First-principles data

crystal	space group	theory	result
monoclinic Ti4C3	C2/m	r2SCAN	unit cell volume (Z = 2) 162.4 Å³
rhombohedral CsLaS2	R3m	PBEsol	unit cell volume (hexagonal axes, 12 atoms) 378.7 Å³
monoclinic Ga4Al2N5P	Cm	PET-OMAD-S (machine-learned potential)	unit cell volume 297.2 Å³; number of formula units Z 2
rhombohedral ordered Sc0.5In0.5N	R-3m	TPSS	unit-cell volume (hexagonal axes, 12 atoms) 146.1 Å³
cubic In32BP31	P-43m	r2SCAN+rVV10	unit cell volume (64 atoms) 1617 Å³; volume per atom 25.26 Å³
orthorhombic Ag2Bi2SeSF4	Amm2	PET-MAD-S 1.6 (machine-learned potential)	cell volume V 411.2 Å³; number of formula units Z 2
monoclinic magnesium monosulfide (MgS)	Cm	PBEsol	unit cell volume 270.4 Å³; number of formula units Z 6; volume per atom 22.53 Å³
A15 elemental iron	-	HSE06	unit cell volume (8 atoms) 101.8 Å³; volume per atom 12.73 Å³
tetragonal bismuth copper selenium oxide (BiCuOSe)	P4/nmm	HSE06	unit cell volume (8 atoms) 138.2 Å³; volume per atom 17.28 Å³
rhombohedral YHfN2	R-3m	r2SCAN+D3(BJ)-ATM	volume of the unit cell (hexagonal axes, 12 atoms) 153.6 Å³
monoclinic NbMo3N4	P2/m	PET-MAD-S 1.6 (machine-learned potential)	unit cell volume 81.68 Å³; number of atoms in the cell 8; volume per atom 10.21 Å³
trigonal Ga2AlBN4	P3m1	MACE-MPA-0 (machine-learned potential)	unit-cell volume 79.77 Å³; number of atoms in the cell 8
α-Ti3C2Si	-	r2SCAN	unit cell volume (Z = 2) 144.1 Å³
FeCo3Ru4Ni6	Pm	PBEsol	unit cell volume (14 atoms) 160.5 Å³; volume per atom 11.47 Å³
trigonal Y3AuZn2	P-3m1	r2SCAN	volume of the unit cell (Z = 1) 136.6 Å³
tetragonal MoNb9	P4/mmm	GFN1-xTB (tight binding)	unit cell volume (10 atoms) 186.7 Å³; volume per atom 18.67 Å³
Cd2Mg2S3Te	Pmmm	PBEsol	cell volume V 166.5 Å³; number of formula units Z 1
HfZr3F8	R3m	rVV10	unit cell volume (hexagonal axes) 504.3 Å³; number of formula units Z 3; volume per atom 14.01 Å³
rhombohedral AgPdSn	R-3m	r2SCAN	unit cell volume (hexagonal axes) 366.4 Å³; number of formula units Z 6; volume per atom 20.36 Å³
orthorhombic Fe2CoPd	Cmmm	PBE	unit cell volume (8 atoms) 101.3 Å³
monoclinic ordered In0.5Ga0.5P0.25Sb0.75	Cm	MACE-MPA-0 (machine-learned potential)	cell volume V 486.5 Å³; number of atoms in the cell 16; volume per atom 30.41 Å³
tetragonal CoNiAl2	P4mm	PBEsol	volume of the conventional unit cell (Z = 1) 48.68 Å³
orthorhombic CrNiGe	Pnma	r2SCAN	cell volume V 160.8 Å³; number of formula units Z 4; volume per atom 13.40 Å³
orthorhombic ordered Ba1.5Sr0.5GeO4	Amm2	rigid-ion Morse (force field)	volume of the unit cell (28 atoms) 400.0 Å³
rhombohedral Hf2V3Co	R-3m	r2SCAN	unit cell volume (hexagonal axes) 277.7 Å³; number of formula units Z 3
hexagonal vanadium dihydride (VH2)	P63/mmc	r2SCAN	unit-cell volume 113.8 Å³; number of atoms in the cell 18
RuCoPtSi6	Imm2	PBEsol	volume of the conventional unit cell (18 atoms) 257.2 Å³
PbSnZn2S4	R3m	PBEsol	volume of the unit cell (hexagonal axes, 24 atoms) 477.9 Å³
tetragonal Pb2SnSTe2	I4/mmm	r2SCAN	conventional cell volume (Z = 2) 381.5 Å³
tetragonal LaEuPo2	P4/mmm	PBEsol	unit-cell volume 139.9 Å³; number of atoms in the cell 4
cubic PdV	Pm-3m	r2SCAN+rVV10	volume of the unit cell 29.61 Å³; number of atoms in the cell 2; volume per atom 14.81 Å³
D019 WCo3	P63/mmc	PET-OMat-S (machine-learned potential)	conventional cell volume 92.17 Å³; number of formula units Z 2